Crystal; Symmetry; Case; Functional; Result
Ni3AuPb6; C2/m; -; PBEsol+DMFT; Sommerfeld coefficient 11.36 mJ/(mol K²)
ordered Ga0.5Al0.5Sb0.5As0.5; R3m; -; r2SCAN+rVV10, harmonic, at constant volume; harmonic heat capacity C_V at 298 K (r2SCAN) 45.8 J/(mol K)
RhCuTe4; P2/m; uniaxially strained by -0.8% along [100]; PBEsol+DMFT; Sommerfeld coefficient 5.154 mJ/(mol K²)
Pd4Ag; Immm; -; PBEsol+DMFT; Sommerfeld coefficient 21.570 mJ/(mol K²)